At the DFT-PBEsol level, InAl2As2Bi in #156 shows a cell volume of 164.7 Å³, a number of formula units Z of 1 and a volume per atom of 27.45 Å³.
According to r²SCAN+U, sarcopside-type Ni3P2O8 in #14 has a unit cell volume (Z = 2) of 277.7 Å³.
According to DFT (LDA), Nb6RhNi in Pm-3 has a unit cell volume (8 atoms) of 129.7 Å³ and a volume per atom of 16.21 Å³.
According to rigid-ion Morse (force field), SnBa6SiO10 in #121 has a unit cell volume of 645.8 Å³ and a number of formula units Z of 2.
At the DFT-r2SCAN level, Hf3Si5 in Cmcm shows a unit cell volume (Z = 4) of 512.6 Å³.
According to DFT-PBEsol, Li3Na3TePo2 in #44 has a volume of the conventional unit cell of 519.8 Å³ and a number of atoms in the cell of 18.
At the DFT-r2SCAN level, MoTb2Si2 in #12 shows a unit cell volume of 412.2 Å³ and a number of formula units Z of 4.
At the r²SCAN+rVV10 level, MgHo2Te4 in #227 shows a volume of the unit cell (56 atoms) of 1916 Å³ and a volume per atom of 34.21 Å³.
According to PET-OMat-S (machine-learned potential), InCuY4 in #11 has a conventional cell volume (Z = 2) of 323.5 Å³.
At the TPSS level, B2 AgCd shows a cell volume of 37.34 Å³ and a number of formula units Z of 1.
According to DFT-r2SCAN, CdMgCs2P2 in #115 has a cell volume of 177.6 Å³ and a number of formula units Z of 1.
According to r²SCAN+rVV10, VOF3 in P21/c has a unit cell volume of 253.2 Å³ and a number of atoms in the cell of 20.